{"compound": "ZnSeO₄", "space_group": "Pnma", "method": "DFT (r2SCAN)", "compression modulus [GPa]": 69}
{"compound": "Ti₂CN", "space_group": "Pmma", "method": "DFT (r2SCAN)", "compression modulus [GPa]": 281}